DFT results

Formula  Symmetry  Method  Average QTAIM atomic volume of Y [Å^3]  Average QTAIM atomic volume of Ni [Å^3]  Average QTAIM atomic volume of Rh [Å^3]
orthorhombic YNi3Rh2  Cmmm  r2SCAN  14.3  12.4  17.9